| formula | space group | method | remark | result |
|---|---|---|---|---|
| CrAuS2 | P2/c, #13 | DFT (PBEsol) | not the ground state | volume of the unit cell 143.3 Å³; number of atoms in the cell 8; volume per atom 17.91 Å³ |
| CdIn<sub>2</sub>S<sub>4</sub> | I-42m, tetragonal | r²SCAN+SOC | - | volume of the conventional unit cell (Z = 2) 363.3 Å³ |
| Ga<sub>2</sub>Al<sub>2</sub>PN<sub>3</sub> | I-42m, tetragonal | PET-OMat-S (machine-learned potential) | - | conventional cell volume (Z = 4) 424.2 Å³; volume per atom 13.26 Å³ |
| Pd2PtAl3 | P4/mmm | DFT (PBEsol) | - | unit cell volume (Z = 1) 84.99 Å³; volume per atom 14.17 Å³ |